AlSrGeF in P4/nmm, No. 129, absolute temperature 600 K | DFT-r2SCAN | median heat-carrier speed in the least thermally conductive direction: 1.9 km/s | median lifetime of phonons carrying heat along the worst-conducting direction: 12 ps
Sr6(BP4O16)(PO4) in I-4c2, at 300 K | DFT-r2SCAN | median group velocity of heat-carrying phonons: 2.6 km/s
beta-zinc molybdate, absolute temperature 600 K | DFT-r2SCAN | median heat-carrier speed in the least thermally conductive direction: 1.6 km/s | median lifetime of phonons carrying heat along the worst-conducting direction: 1.0 ps
PdBaO2 in Cmcm, No. 63, absolute temperature 600 K | DFT-r2SCAN | median heat-carrier speed in the least thermally conductive direction: 1.3 km/s | median lifetime of phonons carrying heat along the worst-conducting direction: 6.4 ps
RhPdBaO6 in P312, No. 149, absolute temperature 600 K | DFT-r2SCAN | median heat-carrier speed in the least thermally conductive direction: 1.7 km/s | median lifetime of phonons carrying heat along the worst-conducting direction: 4.7 ps
orthorhombic palladium diselenide in Pbca, No. 61, absolute temperature 300 K | r2SCAN+rVV10 | median speed of the phonons responsible for heat conduction along the easiest heat-flow direction: 2.0 km/s | median τ_ph (heat carriers, highest-κ direction): 19 ps
Al6Ca4O12S in I-43m, No. 217, absolute temperature 600 K | DFT-r2SCAN | median group velocity of heat-carrying phonons: 3.0 km/s
FeCuAsO6 in C2/c, No. 15, absolute temperature 300 K | r2SCAN+U | median speed of the phonons responsible for heat conduction along the easiest heat-flow direction: 3.1 km/s | median τ_ph (heat carriers, highest-κ direction): 10 ps
cesium manganese bromide (CsMnBr3) in P6_3/mmc, No. 194, absolute temperature 300 K | r2SCAN+U+rVV10 | median heat-carrier speed in the least thermally conductive direction: 1.1 km/s | median lifetime of phonons carrying heat along the worst-conducting direction: 6.4 ps
K2SnAs2S6 in P-3, at 600 K | r2SCAN+rVV10 | median heat-carrier speed in the least thermally conductive direction: 1.4 km/s | median lifetime of phonons carrying heat along the worst-conducting direction: 3.4 ps
GaFeCaO4 in Cmcm, No. 63, absolute temperature 300 K | r2SCAN+U | median speed of the phonons responsible for heat conduction along the easiest heat-flow direction: 3.3 km/s | median τ_ph (heat carriers, highest-κ direction): 8.8 ps
MgBa2P2 in Cmc2_1, No. 36, absolute temperature 300 K | r2SCAN+rVV10 | median speed of the phonons responsible for heat conduction along the easiest heat-flow direction: 1.7 km/s | median τ_ph (heat carriers, highest-κ direction): 16 ps